DFT results

| compound | space group | system | theory | result |
|---|---|---|---|---|
| BiSbF₆ | Cm | - | PBE0 | magnetic moment 0.00 Bohr magnetons per atom |
| NbVC | P3m1 | - | r2SCAN meta-GGA | formation energy -0.55 eV/atom |
| BiY₂O₂(100) surface | I4/mmm | slab thickness = 3.9 Å | DFT-LDA | γ_surf 1.12 J/m^2 |
| Li3Cu2Ga5Se10 | C222 | - | HSE06 hybrid DFT | calculated direct gap E_g^dir 2.18 eV |